First-principles data

Crystal, Space group, Theory, Result
Li₂Mn₂Cl₇, C2/m, r²SCAN+U+rVV10, hole eff. mass (11° from [101̄]) 0.79 m_e; hole eff. mass (20° from [101]) 3.3 m_e; hole effective mass along the b axis 3.9 m_e
Rb₃PtH₅, P4/mbm, r²SCAN, valence-band hole effective mass within the ab plane 1.2 m_e; m_h* along c 1.2 m_e
NaPdPSe₄, I4/mcm, r²SCAN+rVV10, valence-band hole effective mass within the ab plane 1.0 m_e; m_h* along c 1.5 m_e
Ni(OH)2, P-3m1, r²SCAN+U+rVV10, valence-band hole effective mass within the ab plane 1.9 m_e
LiMnInCl₄, P2₁/m, r²SCAN+U+rVV10, m_h* along c 1.5 m_e; hole effective mass along the b axis 2.4 m_e; hole effective mass perpendicular to the bc plane 20 m_e
C₁₈H₁₁BrCl₂N₂O, P1̄, r²SCAN+rVV10, effective mass of holes in the [11̄0] direction 8.5 m_e; hole eff. mass (6° from [110]) 14 m_e
Ho2HgO4, C2/m, r²SCAN, hole effective mass at 13° from the normal to the bc plane 2.2 m_e; m_h* (13° from c) 4.0 m_e; hole effective mass along the b axis 4.4 m_e
Mg₂FeNbO₆, R3, r²SCAN+U, valence-band hole effective mass within the ab plane 3.4 m_e; m_h* along c 9.4 m_e
Ba₅Zn₂(BO₃)₄F₂, C2/c, r²SCAN, hole effective mass along the b axis 17 m_e; m* of holes at 6° from the normal to (001) 23 m_e
RbBa₂Cr₂F₁₁, I4/mmm, r²SCAN+U, valence-band hole effective mass within the ab plane 31 m_e
Li₄NiTiO₆, C2, r²SCAN+U, hole eff. mass (9° from [101]) 1.4 m_e; hole effective mass along the b axis 2.5 m_e; hole eff. mass (10° from [101̄]) 10 m_e
MgRhF6, R-3, r²SCAN, valence-band hole effective mass within the ab plane 10 m_e; m_h* along c 14 m_e
BaSF, C2/m, r²SCAN, hole effective mass along the b axis 1.2 m_e; m_h* (7° from a) 19 m_e
Ru₃Al₂Si₃, P1̄, r²SCAN, hole eff. mass (19° from [11̄0]) 0.10 m_e; m_h* (11° from c) 0.33 m_e; hole effective mass at 15° from the normal to the bc plane 0.56 m_e
LiMnCr₂F₈, Cmm2, r²SCAN+U, m_h* along c 15 m_e
Na₂CdSiO₄, I4̄, r²SCAN, valence-band hole effective mass within the ab plane 4.3 m_e; m_h* along c 5.3 m_e